At the DFT (r2SCAN) level, AlB2-type scandium diboride (species: O2) shows a −ΔE$_{rxn}$ for O$_2$ uptake of 9.48 eV per molecule and a first-step O$_2$ uptake by mass of 44.1 %.